{"compound": "AlGe14Si", "space_group": "No. 216", "method": "r²SCAN", "conventional cell volume [Å³]": 1459, "number of atoms in the cell": 64}
{"compound": "AgCuAl2S4", "space_group": "No. 121", "method": "r²SCAN", "cell volume [Å³]": 315.2, "number of atoms in the cell": 16, "volume per atom [Å³]": 19.70}
{"compound": "Ga2Al3N5", "space_group": "No. 139", "method": "WC", "unit cell volume [Å³]": 178.3, "number of formula units Z": 2}
{"compound": "molybdenum(IV) oxide", "space_group": "No. 225", "method": "r²SCAN", "unit-cell volume [Å³]": 119.4, "number of atoms in the cell": 12}
{"compound": "Pd2B", "space_group": "No. 58", "method": "r²SCAN+SOC", "unit cell volume [Å³]": 76.13, "number of atoms in the cell": 6}
{"compound": "LaNiGe", "space_group": "No. 187", "method": "HISS+SOC", "cell volume (Z = 1) [Å³]": 63.48}
{"compound": "KMg4PAs2", "space_group": "P4/mmm", "method": "PET-MAD-S 1.6+D3(BJ) (machine-learned potential)", "volume of the unit cell (8 atoms) [Å³]": 192.2, "volume per atom [Å³]": 24.02}
{"compound": "Ba2V2Se5", "space_group": "No. 2", "method": "r²SCAN", "volume of the unit cell [Å³]": 1976, "number of atoms in the cell": 72, "volume per atom [Å³]": 27.44}
{"compound": "In3Ga2AlSb6", "space_group": "No. 156", "method": "GGA-PBEsol", "cell volume V [Å³]": 380.6, "number of formula units Z": 1, "volume per atom [Å³]": 31.71}
{"compound": "Rb4SiS4", "space_group": "No. 137", "method": "r²SCAN+rVV10", "unit cell volume (18 atoms) [Å³]": 557.1, "volume per atom [Å³]": 30.95}
{"compound": "Ba3Hf3Sb2P4", "space_group": "No. 2", "method": "GGA-PBEsol", "unit cell volume (12 atoms) [Å³]": 310.7, "volume per atom [Å³]": 25.89}
{"compound": "CoPtNi2Si4", "space_group": "No. 6", "method": "GFN1-xTB (tight binding)", "remark": "doubtful: it relaxed to a cell whose proportions differ from the given one's by over 8%", "conventional cell volume [Å³]": 111.6, "number of atoms in the cell": 8}